Calculated properties

compound & symmetry & method & K/μ & longitudinal sound velocity [km/s] & speed of sound (transverse waves) [km/s] & average sound velocity [km/s] & Debye temperature (ΘD) [K] & κ_min [W/(m K)] \\
\hline
monoclinic C₁₄H₆CaCuN₂O₈ & #14 & r2SCAN+rVV10 & 2.60 & 4.36 & 2.20 & 2.46 & 335 & 1.0 \\
Ba2SiTe2S2 & P21/m & r2SCAN+rVV10 & 1.88 & 3.43 & 1.92 & 2.13 & 201 & 0.41 \\